DFT results

FeNi3 in Pnma, orthorhombic was studied in DFT (r2SCAN), where its E_hull equals 87 meV/atom, its crystal binding energy relative to isolated atoms equals 4.70 eV/atom, its density of states at the Fermi level equals 0.77 per eV per atom, its bare Sommerfeld coefficient equals 7.24 mJ/(mol K²) and its crystallographic density Dx equals 8.87 g cm⁻³.
Ca4Au5Si2 in P2/m, monoclinic was studied in DFT (r2SCAN), where its E_hull equals 85 meV/atom, its crystal binding energy relative to isolated atoms equals 3.86 eV/atom, its density of states at the Fermi level equals 0.38 per eV per atom, its bare Sommerfeld coefficient equals 9.9 mJ/(mol K²), its crystallographic density Dx equals 8.13 g cm⁻³ and its SOC-corrected formation energy equals -0.705 eV/atom.
LiSr2OsO6 in Fm-3m, cubic was studied in DFT (r2SCAN), where its E_hull equals 0.0 meV/atom, its crystal binding energy relative to isolated atoms equals 5.27 eV/atom, its density of states at the Fermi level equals 0.34 per eV per atom, its bare Sommerfeld coefficient equals 8.0 mJ/(mol K²), its crystallographic density Dx equals 6.49 g cm⁻³ and its SOC-corrected formation energy equals -2.242 eV/atom.
Within DFT (r2SCAN), LaY7 in Fm-3m, cubic is found to have an E_hull of 70 meV/atom, a crystal binding energy relative to isolated atoms of 4.03 eV/atom, a density of states at the Fermi level of 1.35 per eV per atom, a bare Sommerfeld coefficient of 25.44 mJ/(mol K²) and a crystallographic density Dx of 4.64 g cm⁻³.
FePd5S in P4/mmm, tetragonal was studied in DFT (r2SCAN), where its E_hull equals 38 meV/atom, its crystal binding energy relative to isolated atoms equals 4.22 eV/atom, its density of states at the Fermi level equals 0.47 per eV per atom, its bare Sommerfeld coefficient equals 7.70 mJ/(mol K²) and its crystallographic density Dx equals 9.83 g cm⁻³.
Pd5InSb in P4/mmm was studied in DFT (r2SCAN), where its E_hull equals 0.0 meV/atom, its crystal binding energy relative to isolated atoms equals 4.15 eV/atom, its density of states at the Fermi level equals 0.17 per eV per atom, its bare Sommerfeld coefficient equals 2.80 mJ/(mol K²), its crystallographic density Dx equals 10.55 g cm⁻³ and its SOC-corrected formation energy equals -0.507 eV/atom.
Within r2SCAN+rVV10, FrRb2As in Cmcm, orthorhombic is found to have an E_hull of 34 meV/atom, a density of states at the Fermi level of 0.12 per eV per atom, a bare Sommerfeld coefficient of 1.16 mJ/(mol K²), a crystallographic density Dx of 4.08 g cm⁻³ and a SOC-corrected formation energy of -0.383 eV/atom.
Sc2MgN in P63/mmc, hexagonal was studied in DFT (r2SCAN), where its E_hull equals 48 meV/atom, its crystal binding energy relative to isolated atoms equals 4.71 eV/atom, its density of states at the Fermi level equals 0.51 per eV per atom, its bare Sommerfeld coefficient equals 4.80 mJ/(mol K²) and its crystallographic density Dx equals 2.99 g cm⁻³.
Within DFT (r2SCAN), Sc3Si in Pnma is found to have an E_hull of 47 meV/atom, a crystal binding energy relative to isolated atoms of 4.68 eV/atom, a density of states at the Fermi level of 0.55 per eV per atom, a bare Sommerfeld coefficient of 5.20 mJ/(mol K²) and a crystallographic density Dx of 3.09 g cm⁻³.
Hf3C2S in P63/mmc, hexagonal was studied in DFT (r2SCAN), where its E_hull equals 0.0 meV/atom, its crystal binding energy relative to isolated atoms equals 7.57 eV/atom, its density of states at the Fermi level equals 0.15 per eV per atom, its bare Sommerfeld coefficient equals 2.10 mJ/(mol K²), its crystallographic density Dx equals 11.61 g cm⁻³ and its SOC-corrected formation energy equals -1.360 eV/atom.
Within DFT (r2SCAN), Y2RuGa2 in C2/m, monoclinic is found to have an E_hull of 12 meV/atom, a crystal binding energy relative to isolated atoms of 4.70 eV/atom, a density of states at the Fermi level of 0.66 per eV per atom, a bare Sommerfeld coefficient of 7.75 mJ/(mol K²) and a crystallographic density Dx of 6.60 g cm⁻³.
inverse Heusler TiFe2Co was studied in DFT (r2SCAN), where its E_hull equals 40 meV/atom, its crystal binding energy relative to isolated atoms equals 4.90 eV/atom, its density of states at the Fermi level equals 0.47 per eV per atom, its bare Sommerfeld coefficient equals 4.40 mJ/(mol K²) and its crystallographic density Dx equals 7.39 g cm⁻³.
TiVPt14 in P4/mmm, tetragonal was studied in DFT (r2SCAN), where its E_hull equals 28 meV/atom, its crystal binding energy relative to isolated atoms equals 5.95 eV/atom, its density of states at the Fermi level equals 1.05 per eV per atom, its bare Sommerfeld coefficient equals 39.7 mJ/(mol K²), its crystallographic density Dx equals 19.48 g cm⁻³ and its SOC-corrected formation energy equals -0.381 eV/atom.
TaCoP2 in Pnma, orthorhombic was studied in DFT (r2SCAN), where its E_hull equals 43 meV/atom, its crystal binding energy relative to isolated atoms equals 5.59 eV/atom, its density of states at the Fermi level equals 0.43 per eV per atom, its bare Sommerfeld coefficient equals 4.04 mJ/(mol K²), its crystallographic density Dx equals 9.36 g cm⁻³ and its SOC-corrected formation energy equals -0.720 eV/atom.
Pt9Sn2Sb in P4/mmm, tetragonal was studied in DFT (r2SCAN), where its E_hull equals 51 meV/atom, its crystal binding energy relative to isolated atoms equals 5.31 eV/atom, its density of states at the Fermi level equals 0.28 per eV per atom, its bare Sommerfeld coefficient equals 8.0 mJ/(mol K²), its crystallographic density Dx equals 17.83 g cm⁻³ and its SOC-corrected formation energy equals -0.259 eV/atom.
USnSe4 in C2/m, monoclinic was studied in r2SCAN+rVV10, where its E_hull equals 90 meV/atom, its crystal binding energy relative to isolated atoms equals 4.27 eV/atom, its density of states at the Fermi level equals 0.28 per eV per atom, its bare Sommerfeld coefficient equals 3.90 mJ/(mol K²), its crystallographic density Dx equals 6.52 g cm⁻³ and its SOC-corrected formation energy equals -0.900 eV/atom.
Ti3CBi in Cmcm, orthorhombic was studied in DFT (r2SCAN), where its E_hull equals 0.0 meV/atom, its crystal binding energy relative to isolated atoms equals 5.38 eV/atom, its density of states at the Fermi level equals 0.57 per eV per atom, its bare Sommerfeld coefficient equals 6.75 mJ/(mol K²), its crystallographic density Dx equals 7.49 g cm⁻³ and its SOC-corrected formation energy equals -0.570 eV/atom.
MnCoNi2 in P4/mmm, tetragonal was studied in DFT (r2SCAN), where its E_hull equals 51 meV/atom, its crystal binding energy relative to isolated atoms equals 4.44 eV/atom, its density of states at the Fermi level equals 0.50 per eV per atom, its bare Sommerfeld coefficient equals 4.72 mJ/(mol K²) and its crystallographic density Dx equals 8.41 g cm⁻³.
CrRh6Zn in P4/mmm was studied in DFT (r2SCAN), where its E_hull equals 34 meV/atom, its crystal binding energy relative to isolated atoms equals 4.85 eV/atom, its density of states at the Fermi level equals 1.07 per eV per atom, its bare Sommerfeld coefficient equals 20.16 mJ/(mol K²) and its crystallographic density Dx equals 11.24 g cm⁻³.
Within r2SCAN+rVV10, SrCaPd in P21/m, monoclinic is found to have an E_hull of 22 meV/atom, a crystal binding energy relative to isolated atoms of 3.33 eV/atom, a density of states at the Fermi level of 0.49 per eV per atom, a bare Sommerfeld coefficient of 3.48 mJ/(mol K²) and a crystallographic density Dx of 3.83 g cm⁻³.
LaOs2Al2B in P4/mmm, tetragonal was studied in DFT (r2SCAN), where its E_hull equals 0.0 meV/atom, its crystal binding energy relative to isolated atoms equals 6.18 eV/atom, its density of states at the Fermi level equals 0.31 per eV per atom, its bare Sommerfeld coefficient equals 4.38 mJ/(mol K²), its crystallographic density Dx equals 9.58 g cm⁻³ and its SOC-corrected formation energy equals -0.574 eV/atom.
TaNi2Se3 in P21/m, monoclinic was studied in r2SCAN+rVV10, where its E_hull equals 14 meV/atom, its crystal binding energy relative to isolated atoms equals 4.98 eV/atom, its density of states at the Fermi level equals 0.47 per eV per atom, its bare Sommerfeld coefficient equals 6.66 mJ/(mol K²), its crystallographic density Dx equals 7.72 g cm⁻³ and its SOC-corrected formation energy equals -0.601 eV/atom.
La3Mg7Ag2 in R-3m, rhombohedral was studied in DFT (r2SCAN), where its E_hull equals 36 meV/atom, its crystal binding energy relative to isolated atoms equals 2.63 eV/atom, its density of states at the Fermi level equals 0.80 per eV per atom, its bare Sommerfeld coefficient equals 22.4 mJ/(mol K²) and its crystallographic density Dx equals 4.31 g cm⁻³.
Within DFT (r2SCAN), Sc2Fe3Rh in P63/mmc, hexagonal is found to have an E_hull of 78 meV/atom, a crystal binding energy relative to isolated atoms of 4.95 eV/atom, a density of states at the Fermi level of 0.53 per eV per atom, a bare Sommerfeld coefficient of 7.56 mJ/(mol K²) and a crystallographic density Dx of 6.56 g cm⁻³.
Ti2Sb in P4/nmm, tetragonal was studied in DFT (r2SCAN), where its E_hull equals 17 meV/atom, its crystal binding energy relative to isolated atoms equals 4.51 eV/atom, its density of states at the Fermi level equals 0.75 per eV per atom, its bare Sommerfeld coefficient equals 5.28 mJ/(mol K²), its crystallographic density Dx equals 6.30 g cm⁻³ and its SOC-corrected formation energy equals -0.533 eV/atom.
As measured, NbSe2 (P63/mmc) has a Sommerfeld coefficient of 20.49 mJ/(mol K²) and a density of 6.3 g/cm³ (2H). 2H-niobium(IV) selenide (NbSe2) in P63/mmc, hexagonal was studied in r2SCAN+rVV10, where its E_hull equals 0.0 meV/atom, its crystal binding energy relative to isolated atoms equals 5.07 eV/atom, its density of states at the Fermi level equals 0.33 per eV per atom, its bare Sommerfeld coefficient equals 2.37 mJ/(mol K²) and its crystallographic density Dx equals 6.22 g cm⁻³.
Within DFT (r2SCAN), Ti2WCu in P4/mmm, tetragonal is found to have an E_hull of 62 meV/atom, a crystal binding energy relative to isolated atoms of 5.36 eV/atom, a density of states at the Fermi level of 0.94 per eV per atom, a bare Sommerfeld coefficient of 8.84 mJ/(mol K²), a crystallographic density Dx of 9.39 g cm⁻³ and a SOC-corrected formation energy of -0.039 eV/atom.
Ni2Ir in Immm, orthorhombic was studied in DFT (r2SCAN), where its E_hull equals 33 meV/atom, its crystal binding energy relative to isolated atoms equals 5.46 eV/atom, its density of states at the Fermi level equals 0.84 per eV per atom, its bare Sommerfeld coefficient equals 5.94 mJ/(mol K²), its crystallographic density Dx equals 14.28 g cm⁻³ and its SOC-corrected formation energy equals 0.007 eV/atom.
Ta2P3Se8 in Pbam, orthorhombic was studied in r2SCAN+rVV10, where its E_hull equals 119 meV/atom, its crystal binding energy relative to isolated atoms equals 4.14 eV/atom, its density of states at the Fermi level equals 0.29 per eV per atom, its bare Sommerfeld coefficient equals 8.8 mJ/(mol K²), its crystallographic density Dx equals 5.99 g cm⁻³ and its SOC-corrected formation energy equals -0.372 eV/atom.
Within DFT (r2SCAN), NiCu3 in Cmmm, orthorhombic is found to have an E_hull of 24 meV/atom, a crystal binding energy relative to isolated atoms of 4.06 eV/atom, a density of states at the Fermi level of 0.47 per eV per atom, a bare Sommerfeld coefficient of 4.40 mJ/(mol K²) and a crystallographic density Dx of 9.31 g cm⁻³.
Within DFT (r2SCAN), Cs3NaZn2F9 in P-3m1, trigonal is found to have an E_hull of 13 meV/atom, a crystal binding energy relative to isolated atoms of 3.61 eV/atom, a density of states at the Fermi level of 0.25 per eV per atom, a bare Sommerfeld coefficient of 9.0 mJ/(mol K²) and a crystallographic density Dx of 5.05 g cm⁻³.
Within DFT (r2SCAN), Hf3Co2RhGa3 in P-62m, hexagonal is found to have an E_hull of 5 meV/atom, a crystal binding energy relative to isolated atoms of 5.35 eV/atom, a density of states at the Fermi level of 0.65 per eV per atom, a bare Sommerfeld coefficient of 13.68 mJ/(mol K²), a crystallographic density Dx of 11.41 g cm⁻³ and a SOC-corrected formation energy of -0.630 eV/atom.